Simulation summary

* Fe$_8$Co (space group No. 139), (210) face: r2SCAN meta-GGA electron work function 4.24 eV
* Zn2GeSiN4 (space group I-4), (110) surface, ending in N over ZnGe, from the bulk band edges: HSE06 hybrid DFT conduction band minimum below the vacuum level 2.97 eV
* Ba3ZnTa2O9 (space group P-3m1): r2SCAN meta-GGA magnetic moment per atom 0.00 μB/atom
* anti-Ruddlesden-Popper Sr4Sb2O (space group I4/mmm), electrons: HSE06 + SOC Seebeck coefficient at 600 K and a carrier concentration of 1e+18 cm⁻³ -429 μV K⁻¹, Seebeck coefficient at 600 K and a carrier concentration of 1e+19 cm⁻³ -237 μV K⁻¹, Seebeck coefficient at 600 K and a carrier concentration of 1e+20 cm⁻³ -89 μV K⁻¹